Computed values

Hf4N (Pm-3m) by PBEsol+SOC => conventional cell volume (Z = 1) 88.27 Å³
CdV2SBr4 (P-3m1) by r2SCAN+rVV10 => conventional cell volume 190.6 Å³, number of formula units Z 1, volume per atom 23.82 Å³
NaNiO4Pd2 (P4_2/mmc) by DFT (r2SCAN) => conventional cell volume (Z = 2) 170.4 Å³
AlPt5Zr (C2/m) by DFT (r2SCAN) => conventional cell volume 439.3 Å³, number of formula units Z 4
O2Th (Fm-3m) by vdW-DF-cx => conventional cell volume 173.4 Å³, number of formula units Z 4
MnMoO4 (C2/c) by rVV10 (remark: not the ground state) => conventional cell volume 290.7 Å³, number of formula units Z 4
HfNiAg (I4mm) by AM05 => conventional cell volume 94.41 Å³, number of atoms in the cell 6
BaO4PbSn (Cmcm) by SevenNet-0 (machine-learned potential) => conventional cell volume 460.0 Å³, number of formula units Z 4, volume per atom 16.43 Å³
SbTaTi (I4/mmm) by hybrid DFT (HSE06) => conventional cell volume 230.5 Å³, number of formula units Z 4
BeCdSSe (R3m) by DFT (r2SCAN) => conventional cell volume (hexagonal axes) 507.9 Å³, number of formula units Z 6
Mg5O6Zn (R3) by r2SCAN+D4 => conventional cell volume (hexagonal axes, 36 atoms) 421.6 Å³, volume per atom 11.71 Å³
Ba2O6OsRb (P2_1/c) by DFT (r2SCAN) => conventional cell volume 342.8 Å³, number of formula units Z 2, volume per atom 17.14 Å³
B2 CoFe (Pm-3m) by PET-OMat-S (machine-learned potential) => conventional cell volume (Z = 1) 22.95 Å³
Au5Pt (C2/m) by EAM (force field) => conventional cell volume (Z = 2) 199.7 Å³
MnO5Se (C2/c) by DFT-PBEsol => conventional cell volume (28 atoms) 337.5 Å³, volume per atom 12.05 Å³
LaFe2SbO6 (Cmc21) by r2SCAN+U => conventional cell volume (40 atoms) 494.0 Å³